compound  space group  measured  functional  formation enthalpy [eV per atom]
Magnus' green salt (diamminedichloroplatinum(II))  -  Pt(NH3)2Cl2 (P-1): formation enthalpy -467.4 kJ/mol (298 K, cis isomer)  r²SCAN+rVV10  -0.57
GaPd2Ta  P4/mmm, no. 123  -  r2SCAN meta-GGA  -0.43
GaHfV  I4/mmm, no. 139  -  GGA-PBEsol  -0.37
Cm6TeO12  R-3, no. 148  -  r2SCAN meta-GGA  -3.11